Calculated properties

Ba$_{3}$SrTi$_{4}$O$_{12}$ (I4mm, no. 107) | r²SCAN | unit cell volume: 508.4 Å³ | number of formula units Z: 2
HgSnSe (R3m, no. 160) | r²SCAN | volume of the conventional unit cell (hexagonal axes): 340.4 Å³ | number of formula units Z: 3
Hf$_{2}$ZrTa$_{3}$N$_{6}$ (P$\bar{6}$2m, no. 189) | PET-OMat-S (machine-learned potential) | unit cell volume: 134.4 Å³ | number of atoms in the cell: 12 | volume per atom: 11.20 Å³
MoNb$_{2}$Si$_{2}$ (P4/mbm, no. 127) | HISS | cell volume V: 149.9 Å³ | number of formula units Z: 2
Al2TaNbO8 (Cm) | SevenNet-l3i5 (machine-learned potential) | volume of the conventional unit cell: 296.5 Å³ | number of atoms in the cell: 24
Zn2Mg2SeTe3 (R3m) | r²SCAN | cell volume V (hexagonal axes): 703.3 Å³ | number of atoms in the cell: 24
CoNiGeSi (P2$_{1}$, no. 4) | GGA-PBEsol | unit cell volume: 91.85 Å³ | number of formula units Z: 2
ordered TlGaS$_{0.5}$Se$_{1.5}$ (R3m, no. 160) | r²SCAN+D3(BJ) | unit cell volume (hexagonal axes): 637.9 Å³ | number of atoms in the cell: 24